First-principles data

G0W0@r2SCAN run on Tl2Si2O5 (Fm-3m) finished: hole complexity factor (G0W0) = 3.0, G₀W₀ quasiparticle hole mass in the direction of smallest mass = 2.88 m0, mh* (G0W0, heaviest direction) = 2.88 m0, assured Nv*K* for holes from single-shot GW = 3.0, assured hole DOS mass mdh from single-shot GW = 6.00 m0